Computed values

compound, space group, method, result
Ca2SnSe3, P-3m1, MACE-MPA-0 (machine-learned potential), unit cell volume 164.5 Å³; number of atoms in the cell 6
AuSiTe, Pnma, r2SCAN+rVV10, unit cell volume (12 atoms) 311.2 Å³
Ga3AlN4, R3m, r2SCAN+D3(BJ)-ATM, "cell volume (hexagonal axes, 24 atoms) 265.6 Å³"
Ti2RuAl, P3m1, GGA-PBEsol, cell volume V (Z = 1) 61.66 Å³
Ni3AsS, Pmc2_1, PET-OMat-S (machine-learned potential), unit cell volume (Z = 2) 140.2 Å³; volume per atom 14.02 Å³
KMn2Cl6, Pc, r²SCAN, conventional cell volume 446.0 Å³; number of formula units Z 2
YIn11Mo12O48, Cmmm, r2SCAN+U, unit cell volume 1747 Å³; number of atoms in the cell 144
Zr2N2Se, P63/mmc, HSE, cell volume V 151.3 Å³; number of formula units Z 2; volume per atom 15.13 Å³
RuTi2NbN4, R3m, SevenNet-0 (machine-learned potential), volume of the unit cell (hexagonal axes) 250.3 Å³; number of formula units Z 3
SnSi2Ge3, P3m1, GGA-PBEsol, volume of the conventional unit cell (6 atoms) 141.9 Å³
stannite-type Cu2CdSiTe4, -, r²SCAN, unit cell volume (Z = 2) 448.0 Å³
rock-salt NaBr, Fm-3m, GGA-PBE, unit cell volume 220.0 Å³; number of formula units Z 4; volume per atom 27.49 Å³
Au6ZnGa, Fmmm, GGA-PBEsol, volume of the unit cell (Z = 4) 523.6 Å³; volume per atom 16.36 Å³
IrSi (iridium monosilicide), P2_13, GGA-PBE, cell volume V (Z = 4) 108.5 Å³
Au2CdGeS3Se, Cm, HSE, unit cell volume 386.7 Å³; number of formula units Z 2
GeSi3O5, Cmc2_1, HSE, cell volume V 713.2 Å³; number of atoms in the cell 36